DFT results

KMnCr2O8 [P-1]
functional: r2SCAN+U
energy above the hull (EAH): 13 meV atom⁻¹
calculated density: 3.03 g/cm3

Cu2CdSiS2Te2 [Fmm2], (110) surface, 8.6 Å film
functional: DFT-PBEsol
surface energy γ: 0.5 J/m2

BaSr6Mg [Amm2]
functional: DFT-r2SCAN
intraband plasma frequency: 1.58 eV
r.m.s. Fermi speed: 2.70 ×10⁵ m/s
ρ0λ product: 57.0 ×10⁻¹⁶ Ω m²
plasma frequency along the direction where it is lowest: 1.19 eV
maximum Drude plasma frequency: 1.94 eV
product of bulk resistivity and mean free path (ρ0λ) along the optimal axis: 40.5 ×10⁻¹⁶ Ω m²

gamma-Bi2MoO6, electrons
functional: r2SCAN+SOC
thermoelectric power at 300 K and a carrier density of 1e+18 cm⁻³: -592 μV/K
thermoelectric power at 300 K and a carrier density of 1e+19 cm⁻³: -396 μV/K
thermoelectric power at 300 K and a carrier density of 1e+20 cm⁻³: -213 μV/K
thermoelectric power at 300 K and a carrier density of 1e+21 cm⁻³: -72 μV/K

Tb3NiGe2 [#62]
functional: DFT-r2SCAN
total moment (4f moments not included): 0.89 μB per formula unit
magnetization excluding 4f moments: 0.077 T
spin polarization P at EF (%, excl. 4f moments): 21

Sr12Ti8O27 [#2]
functional: r2SCAN+U shifted to the HSE06 gap
long-wavelength limit of the optical refractive index n∞: 2.61
ε_inf: 6.79
refractive index at a wavelength of 589 nm: 1.79
optical anisotropy Δn in the long-wavelength limit: 0.899
birefringence (λ = 589 nm): 0.697
E_onset (direct absorption, α = 1/μm): 0.95 eV

BaMnCuAs2 [#119]
functional: r2SCAN+SOC
spin magnetization: 0.42 T

MgTi [Cmme]
functional: DFT-r2SCAN
calculated density: 3.08 g/cm3